K3ErV2O8 (P-3m1), holes by HSE06 -> Seebeck coefficient at 300 K (doping 1e+18 per cm³) 759 μV/K, Seebeck coefficient at 300 K (doping 1e+19 per cm³) 561 μV/K, Seebeck coefficient at 300 K (doping 1e+20 per cm³) 364 μV/K, Seebeck coefficient at 300 K (doping 1e+21 per cm³) 172 μV/K
Ba5Mg4In4 (C2/m), (101) surface, 4.7 Å film by r2SCAN+SOC -> work function 2.2 eV